| crystal | symmetry | theory | result |
|---|---|---|---|
| Na₂In₄ICl₅ | C2/m, no. 12 | PET-OMat-S (machine-learned potential) | maximum zone-centre phonon frequency ω_max of the modelled cell 139.4 1/cm |
| Cu₂ZnSnS₂TeSe | Cm, no. 8 | r2SCAN meta-GGA | maximum zone-centre phonon frequency ω_max of the modelled cell 302.2 1/cm; ΔE_mix vs. Fmm2 Cu₂ZnSnS₂Se₂ and Fmm2 Cu₂ZnSnS₂Te₂ 2.066 meV/atom |